Calculated properties

tetragonal MnInAlTe₄ [I4̄] by r2SCAN+rVV10 -> mass-specific isochoric heat capacity at 298 K 0.235 J g⁻¹ K⁻¹
monoclinic ordered Ga₀.₂₅Al₀.₇₅N [Pm] by DFT (r2SCAN) -> mass-specific isochoric heat capacity at 298 K 0.601 J g⁻¹ K⁻¹
monoclinic Sr₂SnO(PO₄)₂ [C2/c] by DFT (r2SCAN) -> mass-specific isochoric heat capacity at 298 K 0.482 J g⁻¹ K⁻¹
triclinic MgFeV(P₂O₇)₂ [P1] by r2SCAN+U -> mass-specific isochoric heat capacity at 298 K 0.693 J g⁻¹ K⁻¹
orthorhombic La₄N₂S₃ [Pnnm] by DFT (r2SCAN) -> mass-specific isochoric heat capacity at 298 K 0.297 J g⁻¹ K⁻¹
monoclinic MnAs₂S₄ [C2/m] by r2SCAN+rVV10 -> mass-specific isochoric heat capacity at 298 K 0.483 J g⁻¹ K⁻¹
monoclinic Y₃BiO₃ [C2/m] by DFT (r2SCAN) -> mass-specific isochoric heat capacity at 298 K 0.290 J g⁻¹ K⁻¹
CuPt-ordered In₀.₅Ga₀.₅P [R3m] by DFT (r2SCAN) -> mass-specific isochoric heat capacity at 298 K 0.360 J g⁻¹ K⁻¹
triclinic InPSeS₃ [P1] by r2SCAN+rVV10 -> mass-specific isochoric heat capacity at 298 K 0.407 J g⁻¹ K⁻¹
monoclinic As₂TeSe₂ [C2/m] by r2SCAN+rVV10 -> mass-specific isochoric heat capacity at 298 K 0.276 J g⁻¹ K⁻¹
Sb2Se3 [C2/m] by r2SCAN+rVV10 -> mass-specific isochoric heat capacity at 298 K 0.252 J g⁻¹ K⁻¹
triclinic ZnSnF₄ [P1] by DFT (r2SCAN) -> mass-specific isochoric heat capacity at 298 K 0.511 J g⁻¹ K⁻¹
orthorhombic SrCu₃O₄ [Cmmm] by DFT (r2SCAN) -> mass-specific isochoric heat capacity at 298 K 0.480 J g⁻¹ K⁻¹
cubic Na₆(SO₄)₂ClF [Fm3̄m] by DFT (r2SCAN) -> mass-specific isochoric heat capacity at 298 K 0.876 J g⁻¹ K⁻¹
orthorhombic Zn₃CoO₄ [Pmn2₁] by r2SCAN+U -> mass-specific isochoric heat capacity at 298 K 0.499 J g⁻¹ K⁻¹
monoclinic V₂O₅ [C2/m] by r2SCAN+rVV10 -> mass-specific isochoric heat capacity at 298 K 0.681 J g⁻¹ K⁻¹